First-principles data

We ran r2SCAN+rVV10 on GeSiTe3 (P21/c) and found that its volume of the unit cell (20 atoms) is 656.6 Å³. When Nb$_2$C (P$\bar{3}$m1) is calculated with CHGNet 0.3.0 (machine-learned potential), the volume of the unit cell (3 atoms) is 43.21 Å³.